Task: estimate the DFT (PBE) result for zinc-blende CuBr.
Answer: Γ-point TO mode frequency 118 cm^-1
Experimentally, CuBr (F-43m) has a zone-centre TO phonon of 133 cm⁻¹ (zincblende, single crystal, Raman scattering).